When KFe3(HPO4)2(H2PO4)F2 (space group C2/c) is calculated with r2SCAN+U, the dNN(H–O) is 0.99 Å, the dNN(P–O) is 1.50 Å, the dNN(H–F) is 1.71 Å, the dNN(Fe–O) is 2.00 Å and the dNN(K–O) is 2.86 Å.

We ran DFT-r2SCAN on Ca₃Cu₃(AsO₄)₄ (space group P2₁/c) and found that its dNN(As–O) is 1.66 Å, its dNN(Cu–O) is 1.90 Å and its dNN(Ca–O) is 2.28 Å.

We ran DFT-r2SCAN on the Mn-Pd-Ag compound Mn₃Pd₄Ag (space group Pmmm) and found that its dNN(Mn–Pd) is 2.68 Å and its dNN(Pd–Ag) is 2.73 Å.

We ran r2SCAN+rVV10 on the scandium osmium bromide Sc₁₃Os₃Br₁₆ (space group Pnnm) and found that its dNN(Sc–Os) is 2.63 Å and its dNN(Sc–Br) is 2.67 Å.

When Sr3ScIn4 (space group P4/mmm) is calculated with DFT-r2SCAN, the dNN(Sc–In) is 3.13 Å and the dNN(Sr–In) is 3.48 Å.

When Ca4RhN (space group C2/c) is calculated with DFT-r2SCAN, the dNN(Ca–N) is 2.40 Å and the dNN(Ca–Rh) is 2.76 Å.

When Ni2FeGe (space group P21/m) is calculated with DFT-r2SCAN, the dNN(Ni–Ge) is 2.47 Å and the shortest Fe–Fe bond length is 2.48 Å.

When the Sc-Ga compound ScGa₃ (space group R3̄m) is calculated with DFT-r2SCAN, the shortest Ga–Ga bond length is 2.72 Å and the dNN(Sc–Ga) is 2.86 Å.

When Sc3TeCl7 (space group P3m1) is calculated with r2SCAN+rVV10, the dNN(Sc–Cl) is 2.49 Å and the dNN(Sc–Te) is 2.80 Å.

When the radium yttrium silver selenide RaYAgSe₃ (space group Cmcm) is calculated with r2SCAN+rVV10, the dNN(Ag–Se) is 2.61 Å, the dNN(Y–Se) is 2.89 Å and the dNN(Ra–Se) is 3.31 Å.

We ran DFT-r2SCAN on the V-Mn-Ni compound V₂MnNi₉ (space group P4/mmm) and found that its dNN(V–Ni) is 2.42 Å, its shortest Ni–Ni bond length is 2.46 Å and its dNN(Mn–Ni) is 2.49 Å.

When the potassium sodium ruthenium oxide KNa₃RuO₅ (space group C2/m) is calculated with DFT-r2SCAN, the dNN(Ru–O) is 1.79 Å, the dNN(Na–O) is 2.24 Å and the dNN(K–O) is 2.79 Å.

When the sodium scandium indium sulfide Na₃Sc₂InS₆ (space group C2/m) is calculated with DFT-r2SCAN, the dNN(Sc–S) is 2.61 Å, the dNN(In–S) is 2.64 Å and the dNN(Na–S) is 2.84 Å.

When KSeH (space group R3m) is calculated with r2SCAN+rVV10, the dNN(H–Se) is 1.47 Å and the dNN(K–Se) is 3.37 Å.

When the lanthanum rhodium oxide La₄Rh₄O₁₁ (space group Pm) is calculated with DFT-r2SCAN, the dNN(Rh–O) is 2.01 Å and the dNN(La–O) is 2.36 Å.

When the Ba-Pt-Zn compound BaPtZn₃ (space group Pm3̄m) is calculated with DFT-r2SCAN, the dNN(Pt–Zn) is 2.44 Å and the dNN(Ba–Zn) is 3.46 Å.

When Na3Si17 (space group Fd-3m) is calculated with DFT-r2SCAN, the shortest Si–Si bond length is 2.36 Å and the dNN(Na–Si) is 3.19 Å.

We ran r2SCAN+rVV10 on the cesium barium cadmium iodide Cs₂BaCdI₆ (space group Fm3̄m) and found that its dNN(Cd–I) is 2.95 Å, its dNN(Ba–I) is 3.31 Å and its dNN(Cs–I) is 4.43 Å.

When the Mn-Zn-Sn compound MnZnSn₄ (space group I4/mcm) is calculated with DFT-r2SCAN, the dNN(Mn–Zn) is 2.81 Å and the dNN(Mn–Sn) is 2.90 Å.

We ran DFT-r2SCAN on the yttrium cobalt germanide YCoGe (space group Pnma) and found that its dNN(Co–Ge) is 2.45 Å and its dNN(Y–Co) is 2.86 Å.

We ran DFT-r2SCAN on the Fe-Co-Al compound FeCo₄Al₃ (space group P4/mmm) and found that its dNN(Fe–Co) is 2.43 Å and its dNN(Co–Al) is 2.45 Å.

When the magnesium iron tin oxide MgFe₂SnO₆ (space group R3) is calculated with r2SCAN+U, the dNN(Fe–O) is 1.95 Å, the dNN(Sn–O) is 2.03 Å and the dNN(Mg–O) is 2.05 Å.

When the silver gold telluride Ag₅Au₂Te₄ (space group C2/m) is calculated with r2SCAN+rVV10, the dNN(Ag–Te) is 2.74 Å, the dNN(Au–Te) is 2.76 Å and the dNN(Ag–Au) is 2.86 Å.

When Cs3CePa3Se8 (space group R-3m) is calculated with r2SCAN+rVV10, the dNN(Pa–Se) is 2.91 Å, the dNN(Ce–Se) is 2.98 Å and the dNN(Cs–Se) is 3.58 Å.

When BaCu8Mg2V6O26 (space group Pm) is calculated with DFT-r2SCAN, the dNN(V–O) is 1.65 Å, the dNN(Cu–O) is 1.89 Å, the dNN(Mg–O) is 2.00 Å and the dNN(Ba–O) is 2.68 Å.

When the barium gallium arsenide BaGaAs (space group P3m1) is calculated with r2SCAN+rVV10, the dNN(Ga–As) is 2.67 Å and the dNN(Ba–Ga) is 3.26 Å.

We ran DFT-r2SCAN on the Au-Sn-Bi compound Au₄SnBi (space group F4̄3m) and found that its shortest Au–Au bond length is 2.82 Å, its dNN(Au–Bi) is 3.31 Å and its dNN(Au–Sn) is 3.31 Å.

We ran r2SCAN+rVV10 on C18H16O4 (space group P-1) and found that its dNN(C–H) is 1.08 Å, its dNN(C–O) is 1.21 Å and its shortest C–C bond length is 1.38 Å.

When the calcium cobalt ruthenium arsenide CaCoRuAs₂ (space group I4̄m2) is calculated with DFT-r2SCAN, the dNN(Co–As) is 2.36 Å, the dNN(Ru–As) is 2.36 Å and the dNN(Ca–As) is 3.19 Å.

We ran DFT-r2SCAN on Hf2Sn (space group Pnma) and found that its dNN(Hf–Sn) is 2.98 Å.

When the Ti-Al compound Ti₃Al₅ (space group Pmmm) is calculated with DFT-r2SCAN, the dNN(Ti–Al) is 2.72 Å and the shortest Al–Al bond length is 2.76 Å.

We ran DFT-r2SCAN on the copper chromium vanadium selenide CuCr₄VSe₈ (space group F4̄3m) and found that its dNN(Cu–Se) is 2.42 Å, its dNN(V–Se) is 2.43 Å and its dNN(Cr–Se) is 2.51 Å.